sphalerite-type CdTe by r²SCAN+rVV10 => mean linear expansion coefficient α at 100 K 2.1 10⁻⁶/K, mean linear expansion coefficient α at 200 K 3.9 10⁻⁶/K, mean linear expansion coefficient α at 300 K 4.4 10⁻⁶/K, mean linear expansion coefficient α at 400 K 4.5 10⁻⁶/K, mean linear expansion coefficient α at 500 K 4.6 10⁻⁶/K, mean linear expansion coefficient α at 700 K 4.7 10⁻⁶/K; vs experimental value: linear thermal expansion coefficient = 5 10⁻⁶/K (cubic)
monoclinic Al$_4$TiO$_8$ (space group C2/m, no. 12) by r²SCAN => mean linear expansion coefficient α at 1300 K 7.1 10⁻⁶/K
tetragonal ZrNi$_2$Al$_5$ (space group I4/mmm, no. 139) by r²SCAN => mean linear expansion coefficient α at 1000 K 12.0 10⁻⁶/K, mean linear expansion coefficient α at 1300 K 12.1 10⁻⁶/K